First-principles data

Formula, Symmetry, Theory, Remark, Result
hexagonal W2TaN3, "P-6m2, hexagonal", DFT (PBEsol), -, unit cell volume (Z = 1) 61.46 Å³
tetragonal AuSO4 (gold(II) sulfate), "I-4, tetragonal", DFT (PBEsol), -, unit cell volume (12 atoms) 161.9 Å³
Au2In3Sb2, Fmm2, SevenNet-0 (machine-learned potential), doubtful: it relaxed to a cell whose proportions differ from the given one's by over 8%, unit cell volume 699.1 Å³; number of atoms in the cell 28
orthorhombic WTiC, "Pmn21, orthorhombic", PET-OMAD-S (machine-learned potential), -, unit cell volume (6 atoms) 73.81 Å³; volume per atom 12.30 Å³
trigonal Ga2FeF9, "P-3m1, trigonal", r2SCAN+U, -, unit cell volume 163.9 Å³; number of formula units Z 1; volume per atom 13.66 Å³
trigonal Ga2AlPd2Y, "P-3m1, trigonal", r2SCAN meta-GGA, -, unit cell volume (Z = 1) 106.5 Å³
hexagonal Zr3C2P, "P63/mmc, hexagonal", revTPSS, -, unit cell volume (12 atoms) 176.7 Å³
monoclinic Rh8Cs3Te8, "C2/m, monoclinic", DFT (PBE), -, unit cell volume (Z = 2) 1116 Å³